Calculated properties

crystal & theory & remark & vibrational entropy at 300 K [k_B per atom] & zero-point energy [meV atom⁻¹] \\
\hline
SiN₀.₂₂ glass (mass density 2.577 g cm⁻³) & r2SCAN+rVV10 & a learned potential made the glass & 2.09 & 73.6 \\
Ta-Hf-Al-O glass (cation ratio Ta:Hf:Al = 80:14:6) & r2SCAN+rVV10 & a learned potential made the glass & 2.44 & 72.3 \\
tantalum aluminum zirconium oxide glass (Ta₀.₇₄Al₀.₁₆Zr₀.₁O₂.₂₉) & r2SCAN+rVV10 & a learned potential made the glass & 2.36 & 73.9 \\
As-Se-Te glass (34 at.% Se and 29 at.% Te, balance As) & r2SCAN+rVV10 & a learned potential made the glass & 5.36 & 23.3 \\
amorphous Ga63Zn32Sn5 oxide & r2SCAN+rVV10 & a learned potential made the glass & 2.47 & 67.3 \\
Zr-doped SiO₂ glass (7 cation % Zr) & r2SCAN+rVV10 & a learned potential made the glass & 1.73 & 102 \\
IGO glass (Ga:In = 64:36) & r2SCAN+rVV10 & a learned potential made the glass & 2.45 & 67.4 \\
Se-S-As glass (14 at.% S and 10 at.% As, balance Se) & r2SCAN+rVV10 & a learned potential made the glass & 5.14 & 27.0 \\
Hf-La-O glass (cation ratio Hf:La = 90:10) & r2SCAN+rVV10 & a learned potential made the glass & 2.53 & 65.7 \\
amorphous Zr51Ta34Al15 oxide & r2SCAN+rVV10 & a learned potential made the glass & 2.24 & 72.6 \\
non-crystalline Ni-Si-Mo (23 at.% Si and 21 at.% Mo, balance Ni) & r2SCAN & a learned potential made the glass & 3.38 & 40.7 \\
amorphous Si42Al23Zr23Sr12 oxynitride with 44% N & r2SCAN+rVV10 & a learned potential made the glass & 1.84 & 89.5 \\
SiAlON glass (32.1 at.% Si, 8.5 at.% Al, 23.7 at.% O and 35.6 at.% N) & r2SCAN+rVV10 & a learned potential made the glass & 1.35 & 106 \\
amorphous Si49H24N15C12 at 2.322 g/cm³ & r2SCAN+rVV10 & a learned potential made the glass & 1.48 & 127 \\
C:H glass (19 at.% H, mass density 2.298 g cm⁻³) & r2SCAN+rVV10 & a learned potential made the glass & 0.570 & 194 \\
SiCaON glass (38.5 at.% Si, 3.3 at.% Ca, 14 at.% O and 44.2 at.% N) & r2SCAN+rVV10 & a learned potential made the glass & 1.36 & 107 \\
Si₀.₃₇₈C₀.₆₂₂:H glass (18 at.% H, mass density 2.512 g cm⁻³) & r2SCAN+rVV10 & a learned potential made the glass & 0.966 & 147 \\
ZrLaON glass (30.9 at.% Zr, 5.5 at.% La, 50.9 at.% O and 12.7 at.% N) & r2SCAN+rVV10 & a learned potential made the glass & 2.41 & 65.4 \\
an amorphous solid of 55.0% SiO2, 25.0% Na2O, 11.0% CaO, 8.0% MgO, 1.0% Al2O3 by moles & r2SCAN+rVV10 & a learned potential made the glass; the cells have voids & 2.21 & 82.7 \\
Te-Ga-Si-Sb glass (27 at.% Ga, 19 at.% Si and 8 at.% Sb, balance Te) & r2SCAN+rVV10 & a learned potential made the glass & 4.82 & 28.4 \\
amorphous As33Sb32Te35 & r2SCAN+rVV10 & a learned potential made the glass & 5.57 & 20.6 \\
Se-In-S-Ge glass (20 at.% In, 16 at.% S and 14 at.% Ge, balance Se) & r2SCAN+rVV10 & a learned potential made the glass & 4.70 & 29.0 \\
hafnium barium titanium oxide glass (Hf₀.₄₈Ba₀.₄Ti₀.₁₂O₁.₆) & r2SCAN+rVV10 & a learned potential made the glass & 2.95 & 59.0 \\
Se-Ge-Sb glass (37 at.% Ge and 5 at.% Sb, balance Se) & r2SCAN+rVV10 & a learned potential made the glass & 4.86 & 26.7 \\